Simulation summary

Formula; Space group; Functional; Result
SnSi3O8; C2/m; PET-OMat-S (machine-learned potential); "cell volume V 217.5 Å³; number of formula units Z 2"
CoNi2Pd2; R3m; EAM (force field); volume of the unit cell (hexagonal axes, Z = 3) 192.2 Å³